First-principles data

1. rock salt vanadium(III) nitride: RPBE cell volume (Z = 4) 71.81 Å³, volume per atom 8.976 Å³
2. wurtzite mercury(II) telluride: r2SCAN cell volume (Z = 2) 142.5 Å³
3. Ir4Sb9As3 in R3, #146: r2SCAN cell volume (hexagonal axes) 1142 Å³, number of formula units Z 3, volume per atom 23.79 Å³
4. AlSb3Nb4O16 in P1, #1: r²SCAN50+SOC (remark: doubtful: the cell isn't fully relaxed) cell volume 336.1 Å³, number of atoms in the cell 24
5. NiMn in Amm2, #38: LDA cell volume 41.73 Å³, number of atoms in the cell 4
6. Bi3Sr7O2 in I4/mmm, #139: PBEsol cell volume 706.1 Å³, number of formula units Z 2, volume per atom 29.42 Å³
7. SrW3 in P-3m1: r2SCAN cell volume 2148 Å³, number of formula units Z 20, volume per atom 26.85 Å³
8. CdBe3Te4 in P-43m, #215: GFN1-xTB (tight binding) cell volume 192.0 Å³, number of atoms in the cell 8
9. Sb in P63/mmc: PBE cell volume 60.34 Å³, number of atoms in the cell 2
10. magnesium fluosilicate in P312, #149: r2SCAN cell volume 81.84 Å³, number of formula units Z 1
11. Sc5Zr3Mg6 in Amm2, #38: PET-MAD-S 1.6 (machine-learned potential) cell volume (28 atoms) 658.1 Å³
12. 1T-stannic selenide: PBE+D3(BJ) cell volume (Z = 1) 76.41 Å³, volume per atom 25.47 Å³
13. BiRbO2 in C2/c, #15: AM05 cell volume 348.3 Å³, number of atoms in the cell 16, volume per atom 21.77 Å³
14. Sr2Ga3Al4Si in P-4m2: MACE-MPA-0 (machine-learned potential) cell volume (10 atoms) 213.4 Å³
15. Cd4Au2Mg5 in C2/m, #12: r2SCAN cell volume 435.8 Å³, number of formula units Z 2, volume per atom 19.81 Å³
16. ScY2TlK2S6 in C2/m, #12: B3LYP cell volume 625.9 Å³, number of atoms in the cell 24